Simulation summary

formula; symmetry; method; square of the largest thickness-shear coupling factor k [%]; maximum effective transverse piezoelectric stress constant of a clamped thin film [C/m²]; highest piezoelectric harvester figure of merit [GPa]
Mg2HgCdSe4; I-42m, #121; r²SCAN+rVV10 and r²SCAN; 3.7; 0.31; 1.0
CdAlSbS; R3m; r²SCAN+rVV10 and r²SCAN; 0.4; 0.17; 0.3
ZnIn3AsTe4; P1, #1; r²SCAN+rVV10 and r²SCAN; 0.5; 0.12; 0.13
ordered Mg0.2Cd0.8Se; R3m, #160; r²SCAN+rVV10 and r²SCAN; 2.8; 0.25; 0.8
Ga3AlP4; P-43m; r2SCAN meta-GGA; 0.2; 0.10; 0.1
Na2Co(HPO3)2; P2_12_12_1, #19; r²SCAN+U and HSE06; 0.2; 0.07; 0.06
AlTa3(PO4)6; R3, #146; r2SCAN meta-GGA; 0.2; 0.14; 0.24
ordered Cd0.2Zn0.8S; P3m1, #156; r2SCAN meta-GGA; 1.2; 0.25; 0.8
Li4Al3Ge3O12I sodalite; -; r2SCAN meta-GGA; 1.4; 0.17; 0.58
CrV2MoO6; R3, #146; r²SCAN+U and HSE06; 0.6; 0.54; 2.4
ScTaNbO6; P4_2nm, #102; r²SCAN and HSE06; 0.1; 0.36; 0.31
ordered Ba0.5Sr0.5As; P-62m, #189; r²SCAN+rVV10 and r²SCAN; 1.9; 0.26; 0.74
NaB(OH)4; P2_12_12_1, #19; r2SCAN meta-GGA; 11.8; 0.55; 4.9
InSnVF6; P1, #1; r²SCAN+U+rVV10 and HSE06; 4.7; 0.31; 0.89
TiRhAs; F-43m, #216; r2SCAN meta-GGA; 1.1; 0.48; 1.0
MgMn2Si4O12; C2; r²SCAN+U and HSE06; 1.0; 0.34; 1.7
ZrV2Se4; Cm, #8; r²SCAN and PBEsol+U; 1.4; 0.44; 1.2
Na2In2SiS6; Cc, #9; r2SCAN meta-GGA; 5.8; 0.31; 1.3
BaCuAs; P-6m2, #187; r²SCAN+rVV10 and r²SCAN; 1.2; 0.39; 0.88
ZnRuSbO6; P4_2nm, #102; r²SCAN and HSE06; 0.0; 0.08; 0.04
Bi2CuScS5; Cmc2_1, #36; r2SCAN meta-GGA; 21.2; 0.91; 2.9
NiCr2TiO6; R3, #146; r²SCAN+U and HSE06; 3.5; 0.77; 4.7
Ba2BiInS5; Cmc2_1, #36; r²SCAN+rVV10 and r²SCAN; 1.8; 0.41; 1.2
ordered Mg0.25Hg0.75Te; I-42m, #121; r²SCAN+rVV10 and r²SCAN; 0.3; 0.10; 0.06